Computed values

Compound & Symmetry & Method & Result \\
\hline
rhombohedral GeTe & - & PET-OMAD-S (machine-learned potential) & volume of the conventional unit cell (hexagonal axes) 156.5 Å³; number of formula units Z 3; volume per atom 26.08 Å³ \\
Ag4Au2Cu & Immm & DFT (r2SCAN) & volume of the conventional unit cell 232.2 Å³; number of formula units Z 2 \\
MgPd2Al & Fm-3m & DFT (r2SCAN) & volume of the conventional unit cell (Z = 4) 237.1 Å³ \\
triclinic V₂AlZn₂ & P1 & hybrid DFT (HSE06) & volume of the conventional unit cell 70.80 Å³; number of atoms in the cell 5 \\